Calculated properties

La2ScInO6 (space group P4/mmm) by DFT (PBEsol) -> cell volume V (10 atoms) 135.5 Å³
baddeleyite-type TaNO by DFT (PBEsol) -> cell volume (12 atoms) 127.2 Å³, volume per atom 10.60 Å³